Simulation summary

compound & space group & theory & remark & result \\
\hline
Ca24PdSn3O30(O2) & #99 & r2SCANh & - & cell volume V (Z = 1) 859.2 Å³ \\
La2AlSe5 & #1 & r2SCAN+rVV10 & - & cell volume V (32 atoms) 850.2 Å³ \\
Zr4AgZn3 & P4/mmm & r2SCAN & - & cell volume V (8 atoms) 150.2 Å³ \\
Cd5HgS3Se3 & #6 & PBE & - & cell volume V (12 atoms) 336.9 Å³ \\
LaRuSn & P4/nmm & HSE06 & - & cell volume V (6 atoms) 150.8 Å³ \\
TaNbTe8 & #89 & LDA & - & cell volume V 281.1 Å³; number of formula units Z 1 \\
Ir2Cu & P-3m1 & r2SCAN & - & cell volume V 40.47 Å³; number of atoms in the cell 3 \\
HfZrCN & #156 & vdW-DF-cx & - & cell volume V (4 atoms) 48.96 Å³ \\
AlB2-type zirconium diboride & - & HSEsol & - & cell volume V (3 atoms) 30.06 Å³ \\
LiCaYIr3 & R3m & r2SCAN & - & cell volume V (hexagonal axes, Z = 3) 316.1 Å³ \\
CoFeGaO4 & #74 & r2SCAN+U & - & cell volume V (Z = 4) 293.4 Å³; volume per atom 10.48 Å³ \\
MoVS2Se2 & #187 & BEEF-vdW & doubtful: it relaxed to a cell whose proportions differ from the given one's by over 8% & cell volume V 124.4 Å³; number of atoms in the cell 6; volume per atom 20.73 Å³ \\
PdAl2 & #225 & LDA & - & cell volume V (Z = 4) 199.1 Å³ \\
MgZn4Al & #71 & r2SCAN & - & cell volume V 192.7 Å³; number of atoms in the cell 12; volume per atom 16.06 Å³ \\
ZnSnSb2 (zinc tin antimonide) & #115 & PBEsol & - & cell volume V 103.2 Å³; number of atoms in the cell 4 \\
BeCd3Se4 & #121 & vdW-DF3-opt2 & - & cell volume V 406.8 Å³; number of atoms in the cell 16 \\